First-principles data

double perovskite CaO$_{6}$ReSr$_{2}$ / r2SCAN / plasma energy ħω_p 0.35 eV / rms electron group velocity at E$_{F}$ 0.87 ×10⁵ m/s / λ × ρ$_{0}$ 411 ×10⁻¹⁶ Ω m² / smallest principal plasma frequency 0.27 eV / largest principal plasma frequency 0.39 eV / ρ$_{0λ}$ along the best axis 323 ×10⁻¹⁶ Ω m²
MoRu$_{4}$V$_{5}$ in P4/mmm, tetragonal / r2SCAN / plasma energy ħω_p 4.81 eV / rms electron group velocity at E$_{F}$ 3.69 ×10⁵ m/s / λ × ρ$_{0}$ 8.60 ×10⁻¹⁶ Ω m² / smallest principal plasma frequency 4.07 eV / largest principal plasma frequency 5.14 eV / ρ$_{0λ}$ along the best axis 7.54 ×10⁻¹⁶ Ω m²
AgCaSn in P-6m2, hexagonal / r2SCAN / plasma energy ħω_p 3.02 eV / rms electron group velocity at E$_{F}$ 6.12 ×10⁵ m/s / λ × ρ$_{0}$ 36.0 ×10⁻¹⁶ Ω m² / smallest principal plasma frequency 1.75 eV / largest principal plasma frequency 3.48 eV / ρ$_{0λ}$ along the best axis 27.6 ×10⁻¹⁶ Ω m²
CuPdSr in Imma, orthorhombic / r2SCAN / plasma energy ħω_p 3.73 eV / rms electron group velocity at E$_{F}$ 6.45 ×10⁵ m/s / λ × ρ$_{0}$ 24.3 ×10⁻¹⁶ Ω m² / smallest principal plasma frequency 3.62 eV / largest principal plasma frequency 3.89 eV / ρ$_{0λ}$ along the best axis 23.0 ×10⁻¹⁶ Ω m²
AlHfPdRh in F-43m, cubic / r2SCAN / plasma energy ħω_p 4.81 eV / rms electron group velocity at E$_{F}$ 5.01 ×10⁵ m/s / λ × ρ$_{0}$ 11.0 ×10⁻¹⁶ Ω m²
Hf$_{5}$MgZn$_{6}$ in Immm, orthorhombic / r2SCAN / plasma energy ħω_p 2.67 eV / rms electron group velocity at E$_{F}$ 3.03 ×10⁵ m/s / λ × ρ$_{0}$ 22.7 ×10⁻¹⁶ Ω m² / smallest principal plasma frequency 1.94 eV / largest principal plasma frequency 3.07 eV / ρ$_{0λ}$ along the best axis 17.6 ×10⁻¹⁶ Ω m²
InMg$_{5}$Pt in P4/mmm, tetragonal / r2SCAN / plasma energy ħω_p 6.02 eV / rms electron group velocity at E$_{F}$ 9.29 ×10⁵ m/s / λ × ρ$_{0}$ 13.2 ×10⁻¹⁶ Ω m² / smallest principal plasma frequency 5.61 eV / largest principal plasma frequency 6.22 eV / ρ$_{0λ}$ along the best axis 12.4 ×10⁻¹⁶ Ω m²
TeV$_{2}$ in P4/nmm, tetragonal / r2SCAN+rVV10 / plasma energy ħω_p 2.46 eV / rms electron group velocity at E$_{F}$ 2.70 ×10⁵ m/s / λ × ρ$_{0}$ 24.2 ×10⁻¹⁶ Ω m² / smallest principal plasma frequency 0.60 eV / largest principal plasma frequency 2.98 eV / ρ$_{0λ}$ along the best axis 16.7 ×10⁻¹⁶ Ω m²
Ta$_{2}$W$_{3}$ in P4/mmm, tetragonal / r2SCAN / plasma energy ħω_p 7.06 eV / rms electron group velocity at E$_{F}$ 7.91 ×10⁵ m/s / λ × ρ$_{0}$ 8.67 ×10⁻¹⁶ Ω m² / smallest principal plasma frequency 6.33 eV / largest principal plasma frequency 7.39 eV / ρ$_{0λ}$ along the best axis 7.77 ×10⁻¹⁶ Ω m²
AuTm$_{2}$ in Pnma, orthorhombic / r2SCAN / plasma energy ħω_p 2.35 eV / rms electron group velocity at E$_{F}$ 2.69 ×10⁵ m/s / λ × ρ$_{0}$ 27.1 ×10⁻¹⁶ Ω m² / smallest principal plasma frequency 2.18 eV / largest principal plasma frequency 2.65 eV / ρ$_{0λ}$ along the best axis 23.3 ×10⁻¹⁶ Ω m²
NaS$_{3}$TlU in P2$_{1}$/m, monoclinic / r2SCAN+rVV10 / plasma energy ħω_p 0.28 eV / rms electron group velocity at E$_{F}$ 0.50 ×10⁵ m/s / λ × ρ$_{0}$ 473 ×10⁻¹⁶ Ω m² / smallest principal plasma frequency 0.10 eV / largest principal plasma frequency 0.45 eV / ρ$_{0λ}$ along the best axis 227 ×10⁻¹⁶ Ω m²
WFeRuZn in F-43m / r2SCAN / plasma energy ħω_p 2.21 eV / rms electron group velocity at E$_{F}$ 2.10 ×10⁵ m/s / λ × ρ$_{0}$ 23.8 ×10⁻¹⁶ Ω m²
YInSn in Cmcm / r2SCAN / plasma energy ħω_p 4.68 eV / rms electron group velocity at E$_{F}$ 6.32 ×10⁵ m/s / λ × ρ$_{0}$ 16.1 ×10⁻¹⁶ Ω m² / smallest principal plasma frequency 3.82 eV / largest principal plasma frequency 5.96 eV / ρ$_{0λ}$ along the best axis 10.8 ×10⁻¹⁶ Ω m²
La$_{3}$NiZn$_{3}$ in Imm2, orthorhombic / r2SCAN / plasma energy ħω_p 2.61 eV / rms electron group velocity at E$_{F}$ 2.70 ×10⁵ m/s / λ × ρ$_{0}$ 21.6 ×10⁻¹⁶ Ω m² / smallest principal plasma frequency 2.00 eV / largest principal plasma frequency 2.88 eV / ρ$_{0λ}$ along the best axis 17.4 ×10⁻¹⁶ Ω m²
La$_{3}$Pd$_{12}$Zr in P4/mmm, tetragonal / r2SCAN / plasma energy ħω_p 3.81 eV / rms electron group velocity at E$_{F}$ 6.71 ×10⁵ m/s / λ × ρ$_{0}$ 24.5 ×10⁻¹⁶ Ω m² / smallest principal plasma frequency 3.79 eV / largest principal plasma frequency 3.84 eV / ρ$_{0λ}$ along the best axis 23.3 ×10⁻¹⁶ Ω m²
Pt$_{3}$Pu$_{5}$ in P6$_{3}$/mcm, hexagonal / r2SCAN / plasma energy ħω_p 0.94 eV / rms electron group velocity at E$_{F}$ 1.07 ×10⁵ m/s / λ × ρ$_{0}$ 68.7 ×10⁻¹⁶ Ω m² / smallest principal plasma frequency 0.72 eV / largest principal plasma frequency 1.27 eV / ρ$_{0λ}$ along the best axis 39.4 ×10⁻¹⁶ Ω m²
Ta5Mo4Ir in P4/mmm / r2SCAN / plasma energy ħω_p 4.90 eV / rms electron group velocity at E$_{F}$ 5.46 ×10⁵ m/s / λ × ρ$_{0}$ 12.2 ×10⁻¹⁶ Ω m² / smallest principal plasma frequency 4.03 eV / largest principal plasma frequency 5.28 eV / ρ$_{0λ}$ along the best axis 10.5 ×10⁻¹⁶ Ω m²
InMg$_{2}$Ru in Immm, orthorhombic / r2SCAN / plasma energy ħω_p 4.05 eV / rms electron group velocity at E$_{F}$ 6.68 ×10⁵ m/s / λ × ρ$_{0}$ 20.2 ×10⁻¹⁶ Ω m² / smallest principal plasma frequency 2.72 eV / largest principal plasma frequency 5.13 eV / ρ$_{0λ}$ along the best axis 12.5 ×10⁻¹⁶ Ω m²
GaZn$_{2}$ in Cmcm, orthorhombic / r2SCAN / plasma energy ħω_p 9.96 eV / rms electron group velocity at E$_{F}$ 14.9 ×10⁵ m/s / λ × ρ$_{0}$ 7.66 ×10⁻¹⁶ Ω m² / smallest principal plasma frequency 7.74 eV / largest principal plasma frequency 11.01 eV / ρ$_{0λ}$ along the best axis 6.19 ×10⁻¹⁶ Ω m²
PdV$_{5}$ in Cmmm, orthorhombic / r2SCAN / plasma energy ħω_p 3.68 eV / rms electron group velocity at E$_{F}$ 2.99 ×10⁵ m/s / λ × ρ$_{0}$ 11.7 ×10⁻¹⁶ Ω m² / smallest principal plasma frequency 2.74 eV / largest principal plasma frequency 4.10 eV / ρ$_{0λ}$ along the best axis 9.46 ×10⁻¹⁶ Ω m²
MgPtSi in Pnma, orthorhombic / r2SCAN / plasma energy ħω_p 5.18 eV / rms electron group velocity at E$_{F}$ 7.63 ×10⁵ m/s / λ × ρ$_{0}$ 15.0 ×10⁻¹⁶ Ω m² / smallest principal plasma frequency 4.44 eV / largest principal plasma frequency 5.65 eV / ρ$_{0λ}$ along the best axis 12.3 ×10⁻¹⁶ Ω m²
Rh$_{5}$Sc$_{6}$Sn in Immm, orthorhombic / r2SCAN / plasma energy ħω_p 3.67 eV / rms electron group velocity at E$_{F}$ 4.89 ×10⁵ m/s / λ × ρ$_{0}$ 18.8 ×10⁻¹⁶ Ω m² / smallest principal plasma frequency 3.62 eV / largest principal plasma frequency 3.71 eV / ρ$_{0λ}$ along the best axis 18.3 ×10⁻¹⁶ Ω m²
CuPdRhSn in F-43m, cubic / r2SCAN / plasma energy ħω_p 5.92 eV / rms electron group velocity at E$_{F}$ 5.79 ×10⁵ m/s / λ × ρ$_{0}$ 9.60 ×10⁻¹⁶ Ω m²
MgTiCo2 in Fm-3m / r2SCAN / plasma energy ħω_p 3.23 eV / rms electron group velocity at E$_{F}$ 3.69 ×10⁵ m/s / λ × ρ$_{0}$ 19.0 ×10⁻¹⁶ Ω m²
Al₂Hf₃InNiRh₂ in #38 / r2SCAN / plasma energy ħω_p 2.86 eV / rms electron group velocity at E$_{F}$ 3.33 ×10⁵ m/s / λ × ρ$_{0}$ 23.4 ×10⁻¹⁶ Ω m² / smallest principal plasma frequency 1.64 eV / largest principal plasma frequency 4.32 eV / ρ$_{0λ}$ along the best axis 11.9 ×10⁻¹⁶ Ω m²
F$_{2}$MnSb in R-3m, rhombohedral / r2SCAN+U+rVV10 / plasma energy ħω_p 6.38 eV / rms electron group velocity at E$_{F}$ 11.7 ×10⁵ m/s / λ × ρ$_{0}$ 15.7 ×10⁻¹⁶ Ω m² / smallest principal plasma frequency 0.19 eV / largest principal plasma frequency 7.82 eV / ρ$_{0λ}$ along the best axis 10.5 ×10⁻¹⁶ Ω m²
Ag$_{6}$Cl$_{12}$Se in R-3, rhombohedral / r2SCAN+rVV10 / plasma energy ħω_p 0.64 eV / rms electron group velocity at E$_{F}$ 1.13 ×10⁵ m/s / λ × ρ$_{0}$ 151 ×10⁻¹⁶ Ω m² / smallest principal plasma frequency 0.16 eV / largest principal plasma frequency 0.78 eV / ρ$_{0λ}$ along the best axis 105 ×10⁻¹⁶ Ω m²
Ni8GaB2 in C2/m / r2SCAN / plasma energy ħω_p 3.54 eV / rms electron group velocity at E$_{F}$ 2.85 ×10⁵ m/s / λ × ρ$_{0}$ 12.0 ×10⁻¹⁶ Ω m² / smallest principal plasma frequency 3.23 eV / largest principal plasma frequency 3.95 eV / ρ$_{0λ}$ along the best axis 9.96 ×10⁻¹⁶ Ω m²
HfRhRuSc in P4mm, tetragonal / r2SCAN / plasma energy ħω_p 3.75 eV / rms electron group velocity at E$_{F}$ 5.49 ×10⁵ m/s / λ × ρ$_{0}$ 21.3 ×10⁻¹⁶ Ω m² / smallest principal plasma frequency 3.22 eV / largest principal plasma frequency 3.99 eV / ρ$_{0λ}$ along the best axis 18.3 ×10⁻¹⁶ Ω m²
Al$_{4}$La$_{3}$Zn$_{4}$ in Immm, orthorhombic / r2SCAN / plasma energy ħω_p 3.35 eV / rms electron group velocity at E$_{F}$ 4.11 ×10⁵ m/s / λ × ρ$_{0}$ 19.5 ×10⁻¹⁶ Ω m² / smallest principal plasma frequency 2.43 eV / largest principal plasma frequency 3.93 eV / ρ$_{0λ}$ along the best axis 13.3 ×10⁻¹⁶ Ω m²
NaU2Se6 in Immm / r2SCAN+rVV10 / plasma energy ħω_p 3.61 eV / rms electron group velocity at E$_{F}$ 10.4 ×10⁵ m/s / λ × ρ$_{0}$ 39.9 ×10⁻¹⁶ Ω m² / smallest principal plasma frequency 0.07 eV / largest principal plasma frequency 6.25 eV / ρ$_{0λ}$ along the best axis 13.3 ×10⁻¹⁶ Ω m²
Ir$_{2}$MgRuY$_{3}$Zn$_{2}$ in Amm2, orthorhombic / r2SCAN / plasma energy ħω_p 2.85 eV / rms electron group velocity at E$_{F}$ 4.13 ×10⁵ m/s / λ × ρ$_{0}$ 28.1 ×10⁻¹⁶ Ω m² / smallest principal plasma frequency 2.46 eV / largest principal plasma frequency 3.27 eV / ρ$_{0λ}$ along the best axis 23.6 ×10⁻¹⁶ Ω m²